Formula & Space group & Method & Specific heat at constant volume at 298 K [kJ/(kg K)] \\
\hline
Ag2Nb4O11 & Cc & r²SCAN & 0.433 \\